* Br₆In₂NaY (R3, no. 146): PET-OMat-S (machine-learned potential) volume of the conventional unit cell (hexagonal axes, Z = 3) 1088 Å³